{"compound": "NbHf₂Te₆", "space_group": "C2/m, monoclinic", "method": "HSE06+D3(BJ)", "conventional cell volume [Å³]": 489.3, "number of atoms in the cell": 18, "volume per atom [Å³]": 27.18}
{"compound": "Sc2AsSb", "space_group": "R-3m", "method": "PET-OMAD-S (machine-learned potential)", "cell volume V (hexagonal axes) [Å³]": 264.0, "number of atoms in the cell": 12}
{"compound": "InSc₂Te", "space_group": "R3m, rhombohedral", "method": "mBEEF", "unit-cell volume (hexagonal axes, Z = 3) [Å³]": 306.4}
{"compound": "Zr₂Hf₂N₃", "space_group": "C2/m, monoclinic", "method": "PBEsol", "cell volume V (14 atoms) [Å³]": 185.8, "volume per atom [Å³]": 13.27}
{"compound": "Be₁₆V₂TaC₁₀", "space_group": "P4/mmm, tetragonal", "method": "r2SCAN", "conventional cell volume [Å³]": 214.3, "number of formula units Z": 1, "volume per atom [Å³]": 7.390}
{"compound": "Zn₂Co₆CN", "space_group": "P4/mmm, tetragonal", "method": "r2SCAN", "unit cell volume (10 atoms) [Å³]": 103.0, "volume per atom [Å³]": 10.30}
{"compound": "Ni₂CoMo₂Si₄", "space_group": "P3m1, trigonal", "method": "PBEsol", "unit-cell volume (Z = 1) [Å³]": 123.6, "volume per atom [Å³]": 13.73}
{"compound": "La2RuCuZn4", "space_group": "Amm2", "method": "r2SCAN", "volume of the conventional unit cell (Z = 2) [Å³]": 310.3, "volume per atom [Å³]": 19.39}
{"compound": "SnBi₂₄GeO₄₀", "space_group": "P23, cubic", "method": "HSEsol", "cell volume [Å³]": 1033, "number of formula units Z": 1, "volume per atom [Å³]": 15.65}
{"compound": "PtAcGe", "space_group": "P-6m2, hexagonal", "method": "r2SCAN", "volume of the unit cell [Å³]": 74.34, "number of atoms in the cell": 3}
{"compound": "Hf₂SrBa₃Se₈", "space_group": "Pm, monoclinic", "method": "MACE-MPA-0+D3(BJ) (machine-learned potential)", "volume of the conventional unit cell [Å³]": 449.1, "number of atoms in the cell": 14}
{"compound": "Bi₂TlO₄Br", "space_group": "P4/nbm, tetragonal", "method": "r2SCAN+rVV10", "unit cell volume (16 atoms) [Å³]": 275.7, "volume per atom [Å³]": 17.23}
{"compound": "LaPdGa2Al4", "space_group": "P4/mmm", "method": "r2SCAN", "cell volume V [Å³]": 150.9, "number of atoms in the cell": 8, "volume per atom [Å³]": 18.86}
{"compound": "γ′-Co₃Ta", "method": "r2SCAN", "cell volume [Å³]": 46.75, "number of atoms in the cell": 4, "volume per atom [Å³]": 11.69}
{"compound": "Cu3PtZn", "space_group": "C2/c", "method": "HSE06", "cell volume [Å³]": 261.6, "number of formula units Z": 4}
{"compound": "Ca2AuZn3", "space_group": "R-3m", "method": "SG4", "unit-cell volume (hexagonal axes, Z = 3) [Å³]": 349.5}
{"compound": "Tl₂Hf₅B₈", "space_group": "P-6m2, hexagonal", "method": "r2SCAN", "unit cell volume [Å³]": 189.3, "number of formula units Z": 1}
{"compound": "BiPbAsTe", "space_group": "P4/mmm, tetragonal", "method": "vdW-DF3-opt2", "unit cell volume [Å³]": 122.4, "number of atoms in the cell": 4}
{"compound": "VAuBeO₄", "space_group": "I-4, tetragonal", "method": "r2SCAN+D3(BJ)", "cell volume V (Z = 2) [Å³]": 178.7, "volume per atom [Å³]": 12.76}
{"compound": "Bi₂Zn", "space_group": "P-3m1, trigonal", "method": "PET-OMat-S (machine-learned potential)", "remark": "doubtful: it relaxed to a cell whose proportions differ from the given one's by over 8%", "unit cell volume [Å³]": 85.84, "number of atoms in the cell": 3}
{"compound": "ZnScInO₄", "space_group": "R3m, rhombohedral", "method": "PBEsol", "unit cell volume (hexagonal axes, 21 atoms) [Å³]": 262.8}
{"compound": "TaMo2Mn", "space_group": "Immm", "method": "r2SCAN+rVV10", "conventional cell volume (8 atoms) [Å³]": 119.0}
{"compound": "InGaAs2", "space_group": "Pmc21", "method": "PBEsol", "unit-cell volume [Å³]": 202.6, "number of atoms in the cell": 8}
{"compound": "Mg₃Se₂S", "space_group": "Cc, monoclinic", "method": "r2SCAN", "volume of the unit cell [Å³]": 600.7, "number of formula units Z": 4, "volume per atom [Å³]": 25.03}
{"compound": "TaCrTe₄", "space_group": "P2/m, monoclinic", "method": "LDA", "unit-cell volume [Å³]": 147.8, "number of atoms in the cell": 6}
{"compound": "Rb2Si3O7", "space_group": "R-3m", "method": "r2SCAN", "unit cell volume (hexagonal axes) [Å³]": 438.1, "number of atoms in the cell": 36}
{"compound": "InSc₃N₄", "space_group": "I4/mmm, tetragonal", "method": "HSE06", "cell volume V [Å³]": 185.9, "number of formula units Z": 2}
{"compound": "GaInAu₂O₄", "space_group": "Pmma, orthorhombic", "method": "PET-OMat-S (machine-learned potential)", "cell volume V [Å³]": 223.0, "number of formula units Z": 2}
{"compound": "Ga₂Er", "space_group": "Imma, orthorhombic", "method": "r2SCAN", "unit cell volume [Å³]": 233.8, "number of atoms in the cell": 12}
{"compound": "Ga₄Rh₂Ca₃", "space_group": "C2/m, monoclinic", "method": "r2SCAN", "unit cell volume (18 atoms) [Å³]": 378.4}
{"compound": "Al₄Au₂Lu₃", "space_group": "P-62m, hexagonal", "method": "r2SCAN", "unit cell volume (9 atoms) [Å³]": 179.6}
{"compound": "Ru₆MoTi", "space_group": "P4/mmm, tetragonal", "method": "PBEsol", "unit-cell volume (Z = 1) [Å³]": 110.5}